Calculated properties

We ran PBEsol on Ti$_{4}$CoNi$_{7}$ [#10] (remark: doubtful: the cell and its end members may not have kept one structure) and found that its mixing energy relative to TiCo$_{2}$ and TiNi$_{2}$ in the Fd$\bar{3}$m structure is -1.144 meV atom⁻¹.